Calculated properties

Formula & Space group & Method & Remark & Theoretical onset above band gap [eV] & Onset of direct absorption at 10 per μm [eV] & Direct absorption at 589 nm [per μm] & Efficiency of an ideal solar cell 0.5 μm thick by direct absorption [%] \\
\hline
Bi$_4$MnFe$_3$O$_{12}$ & P1 & r2SCAN+U shifted to the HSE06 gap & - & 0.18 & 3.54 & 0.00 & 5.1 \\
CsRbFeF$_6$ & I-4m2 & r2SCAN+U shifted to the HSE06 gap & - & 0.18 & 4.01 & 0.12 & 6.1 \\
Y$_2$Te$_3$ & R-3 & r2SCAN shifted to the HSE06 gap+SOC & - & 0.38 & 2.19 & 6.0 & 21.2 \\
monoclinic Pr$_2$SiO$_4$Te & - & r2SCAN shifted to the HSE06 gap & 4f levels left out & 0.66 & 3.58 & 0.00 & 2.8 \\
Na$_4$NiPd$_3$O$_8$ & C2/m & r2SCAN+U shifted to the HSE06 gap & - & 0.54 & 2.63 & 6.8 & 16.9 \\
Ac$_6$TcO$_{12}$ & R-3 & r2SCAN shifted to the HSE06 gap & - & 0.09 & 3.34 & 0.00 & 10.5 \\
Sr3Si2P4 & C2/c & r2SCAN+rVV10 shifted to the HSE06 gap & - & 0.44 & 2.47 & 4.0 & 17.0 \\
AmGeO & R-3m & r2SCAN shifted to the HSE06 gap & - & 0.37 & 1.53 & 26 & 22.0 \\
YBiSe$_3$ & P2$_1$/m & r2SCAN+rVV10 shifted to the HSE06 gap & - & 0.10 & 2.46 & 1.2 & 20.5 \\
Ba$_4$TiIr$_2$O$_{10}$ & Cmc2$_1$ & r2SCAN shifted to the HSE06 gap & - & 0.11 & 3.05 & 4.0 & 22.5 \\
K$_2$Zn$_2$MnTe$_4$ & C2/m & r2SCAN+rVV10 shifted to the HSE06 gap & - & 1.07 & 3.30 & 0.052 & 6.9 \\
SrCaGe & Pnma & r2SCAN shifted to the HSE06 gap & - & 0.05 & 1.70 & 50 & 27.0 \\